Ag2MgTiSe4 (space group I-4) by r2SCAN and r2SCAN+rVV10 (remark: signs depend on the cell's orientation) -> Pockels coefficient (r41) -7.22 pm/V, Pockels coefficient (r63) -5.96 pm/V, Pockels coefficient (r13) 1.34 pm/V, Pockels coefficient (r51) 1.27 pm/V
ZnTiSb2O6 (space group #1) by DFT-r2SCAN (remark: signs depend on the cell's orientation) -> Pockels coefficient (r12) 1.29 pm/V, Pockels coefficient (r53) -1.18 pm/V, Pockels coefficient (r62) -0.83 pm/V, Pockels coefficient (r31) 0.83 pm/V, Pockels coefficient (r63) -0.71 pm/V, Pockels coefficient (r52) 0.33 pm/V
SrZnF4 (space group #36) by DFT-r2SCAN (remark: signs depend on the cell's orientation) -> Pockels coefficient (r42) 2.71 pm/V, Pockels coefficient (r23) 1.32 pm/V, Pockels coefficient (r33) -0.93 pm/V, Pockels coefficient (r13) -0.58 pm/V, Pockels coefficient (r51) 0.09 pm/V
InAlP2 (space group #122) by DFT-r2SCAN (remark: signs depend on the cell's orientation) -> Pockels coefficient (r63) -1.75 pm/V, Pockels coefficient (r41) -1.64 pm/V
ZnBeSe2 (space group Pna21) by DFT-r2SCAN (remark: signs depend on the cell's orientation) -> Pockels coefficient (r33) 1.22 pm/V, Pockels coefficient (r23) -0.69 pm/V, Pockels coefficient (r42) -0.59 pm/V, Pockels coefficient (r51) -0.53 pm/V, Pockels coefficient (r13) -0.43 pm/V
TaNbO5 (space group #9) by DFT-r2SCAN (remark: signs depend on the cell's orientation) -> Pockels coefficient (r21) -3.26 pm/V, Pockels coefficient (r13) -3.18 pm/V, Pockels coefficient (r53) -1.70 pm/V, Pockels coefficient (r31) -0.57 pm/V
kalsilite (KAlSiO4) (space group #173) by DFT-r2SCAN (remark: signs depend on the cell's orientation) -> Pockels coefficient (r33) -0.88 pm/V, Pockels coefficient (r41) 0.22 pm/V, Pockels coefficient (r13) 0.03 pm/V, Pockels coefficient (r51) -0.02 pm/V
defect chalcopyrite CdAl2Se4 (space group #82) by r2SCAN and r2SCAN+rVV10 (remark: signs depend on the cell's orientation) -> Pockels coefficient (r41) 2.74 pm/V, Pockels coefficient (r63) 2.24 pm/V, Pockels coefficient (r51) 0.42 pm/V, Pockels coefficient (r13) 0.36 pm/V
CaSiAs2 (space group #122) by DFT-r2SCAN (remark: signs depend on the cell's orientation) -> Pockels coefficient (r63) -7.04 pm/V, Pockels coefficient (r41) -1.68 pm/V
HgBeTe2 (space group #8) by r2SCAN and r2SCAN+rVV10 (remark: signs depend on the cell's orientation) -> Pockels coefficient (r42) 8.82 pm/V, Pockels coefficient (r11) -7.10 pm/V, Pockels coefficient (r31) 4.28 pm/V, Pockels coefficient (r62) 3.93 pm/V, Pockels coefficient (r23) 3.66 pm/V, Pockels coefficient (r21) 3.39 pm/V
quartz-type GaAsO4 by DFT-r2SCAN (remark: signs depend on the cell's orientation) -> Pockels coefficient (r11) -1.02 pm/V, Pockels coefficient (r41) -0.02 pm/V
InAs3O9 (space group #9) by DFT-r2SCAN (remark: signs depend on the cell's orientation) -> Pockels coefficient (r23) -1.46 pm/V, Pockels coefficient (r42) -1.18 pm/V, Pockels coefficient (r33) 1.00 pm/V, Pockels coefficient (r11) -0.81 pm/V, Pockels coefficient (r13) 0.55 pm/V, Pockels coefficient (r51) 0.47 pm/V
ZnAl2Se2S2 (space group #5) by DFT-r2SCAN (remark: signs depend on the cell's orientation) -> Pockels coefficient (r63) -0.17 pm/V, Pockels coefficient (r52) -0.09 pm/V
ZnIn2Se4 (space group #82) by r2SCAN and r2SCAN+rVV10 (remark: signs depend on the cell's orientation) -> Pockels coefficient (r63) 4.15 pm/V, Pockels coefficient (r41) 3.64 pm/V, Pockels coefficient (r51) 0.28 pm/V, Pockels coefficient (r13) 0.15 pm/V
NbOBr3 (space group P-421m) by r2SCAN and r2SCAN+rVV10 (remark: signs depend on the cell's orientation) -> Pockels coefficient (r63) -0.72 pm/V, Pockels coefficient (r41) -0.48 pm/V
γ-TeO2 by DFT-r2SCAN (remark: signs depend on the cell's orientation) -> Pockels coefficient (r41) 1.56 pm/V, Pockels coefficient (r52) 0.97 pm/V, Pockels coefficient (r63) 0.80 pm/V